First-principles data

Q: What does LAK give for copper aluminum telluride (space group #156)?
A: The unit cell volume is 116.3 Å³ and the number of atoms in the cell is 4.

Q: What does r²SCAN+rVV10 give for Co5Al2Te3 (space group P-3m1)?
A: The volume of the conventional unit cell is 1302 Å³ and the number of atoms in the cell is 80.